| Compound | Symmetry | Functional | Remark | Result |
|---|---|---|---|---|
| orthorhombic beryllium manganese oxide BeMnO₂ | #33 | hybrid DFT (HSE06) | - | volume of the conventional unit cell 151.7 Å³; number of formula units Z 4; volume per atom 9.480 Å³ |
| rhombohedral lithium chromium oxide Li₃Cr₄O₈ | #166 | r2SCAN+U | - | unit cell volume (hexagonal axes) 419.0 Å³; number of formula units Z 3; volume per atom 9.310 Å³ |
| tetragonal MgPd₁₄Pt intermetallic | #123 | DFT (r2SCAN) | - | unit cell volume 240.0 Å³; number of formula units Z 1 |
| orthorhombic magnesium mercury zinc telluride MgHgZn₃Te₅ | #44 | DFT-PBEsol | - | unit cell volume (20 atoms) 605.4 Å³; volume per atom 30.27 Å³ |
| tetragonal Bi₂EuO₄I | #123 | DFT (r2SCAN) | - | unit cell volume (8 atoms) 151.2 Å³ |
| ZnTe | F-43m | WC | - | unit cell volume (Z = 4) 222.3 Å³; volume per atom 27.79 Å³ |
| tetragonal ErLi₂Au₃ intermetallic | #123 | DFT (r2SCAN) | not the ground state | unit cell volume (Z = 1) 107.1 Å³ |
| Zr5TaRu8Ga2 | P2/m | SevenNet-l3i5 (machine-learned potential) | - | unit cell volume (Z = 1) 265.3 Å³; volume per atom 16.58 Å³ |
| monoclinic AlGaSc₂In₂N₆ | #8 | DFT-PBEsol | - | unit cell volume 321.2 Å³; number of atoms in the cell 24 |
| rhombohedral potassium tantalum niobium oxide K₂TaNbO₆ | #160 | DFT-PBE | - | unit cell volume (hexagonal axes, 30 atoms) 397.0 Å³; volume per atom 13.23 Å³ |
| trigonal Sn₃SSe₂Te₃ | #156 | r2SCAN+rVV10 | doubtful: it relaxed to a cell whose proportions differ from the given one's by over 8% | unit cell volume (Z = 1) 258.8 Å³ |
| orthorhombic InSiP | #44 | r2SCAN+rVV10 | - | cell volume V (12 atoms) 280.9 Å³ |
| cubic beryllium mercury selenide Be₃HgSe₄ | #215 | DFT (LDA) | - | cell volume 152.5 Å³; number of formula units Z 1; volume per atom 19.06 Å³ |
| Ba2CoGe | Cm | DFT-PBEsol | - | unit cell volume 266.5 Å³; number of formula units Z 2 |
| cubic CsPtSn intermetallic | #215 | DFT (r2SCAN) | - | conventional cell volume (Z = 4) 472.8 Å³ |
| cubic titanium disulfide | - | DFT (LDA) | - | volume of the conventional unit cell 856.2 Å³; number of formula units Z 16 |